compound, space group, theory, remark, result
antiperovskite Li3OBr, -, r2SCAN, -, magnetic moment per formula unit 0.00 μB
Mg2Ni2Ga3Al, Cm, r2SCAN, -, total spin moment per formula unit 0.00 μB
BaSc4Ir3Cu, P4/nmm, r2SCAN, -, magnetic moment per formula unit 0.00 μB
IrNiAg3Ru2, Cm, HSE12, another spin order may be lower, net magnetisation 4.77 μB per formula unit
LaBi2, Pnma, r2SCAN+rVV10, -, magnetic moment per formula unit 0.00 μB
KCu2TaSe4, Ama2, r2SCAN+rVV10, -, total magnetic moment per formula unit 0.00 μB
AgTe5, Cmcm, r2SCAN+D4, -, magnetic moment per formula unit 0.00 μB
Ni4Nb4Ge7, I4/mmm, PBE, -, magnetic moment 0.00 μB/formula unit
Co2Pd2Cu3, Imm2, HSE06, another spin order may be lower, total magnetic moment 5.00 μB per formula unit
Cs2HgFe(CN)6, Fm-3m, r2SCAN+rVV10, -, total spin moment 0.00 μB per formula unit
CaPdIn4, Cmcm, r2SCAN, -, net moment 0.00 μB/formula unit
Ge3Te4, Fd-3m, r2SCAN+rVV10, -, total spin moment 0.00 μB per formula unit
CuSbTe2, P3m1, r2SCAN+rVV10, -, magnetic moment 0.00 μB per formula unit
NiClI, R3m, LDA, other calculations of this phase find no net moment, magnetic moment 1.84 μB/formula unit
Si2Te, Cmcm, rev-vdW-DF2, -, magnetic moment 0.00 μB per formula unit
CuCo3Au3In3, P3m1, LDA, another spin order may be lower, total spin moment 2.19 μB per formula unit
Ti3VO8, Cmmm, PBEsol, other calculations of this phase find no net moment, total spin moment 1.00 μB per formula unit
TiV2CN2, P-6m2, HSE06, another spin order may be lower, total magnetic moment 2.12 μB per formula unit
Mn2NiZn, P4/mmm, PBE, another spin order may be lower, net magnetic moment per f.u. 7.57 Bohr magnetons
Hf3VSe7Te, P3m1, optB88-vdW, another spin order may be lower, net magnetisation 1.14 μB per formula unit
Re13Fe3, Amm2, PBEsol, doubtful; another spin order may be lower, net magnetic moment 2.91 μB/formula unit
La2RuAlO6, R-3, LDA (VWN), other calculations of this phase find no net moment, total spin moment 0.94 μB/formula unit
Ca2BeCrN4, I-4, r2SCAN+rVV10, -, net magnetic moment per f.u. 0.00 Bohr magnetons
Tl2ReCl2Br4, C2/m, HISS, not the ground state, total magnetic moment 3.00 μB per formula unit
Sc2Mg3Co3, P-3m1, r2SCAN, the magnetic order is undecided, net magnetisation 3.18 μB per formula unit
Fr2CsTe2, R-3m, r2SCAN, -, net magnetic moment per f.u. 0.00 Bohr magnetons
La5Zn, P4/mmm, r2SCAN, -, net magnetisation 0.00 μB per formula unit
Mn3Pd12Te, P4/mmm, r2SCAN, -, total magnetic moment 15.03 μB per formula unit
Be3WMo2N6, Cm, r2SCAN, -, net magnetisation 0.00 μB per formula unit
Sr3Ga2, I4/mmm, r2SCAN+rVV10, -, net magnetic moment 0.00 μB per formula unit
SrLaMo2O6, Imm2, r2SCAN, -, total magnetic moment per formula unit 0.00 μB
FeNb2Te5S, Cm, rVV10, another spin order may be lower, net magnetisation 2.23 μB per formula unit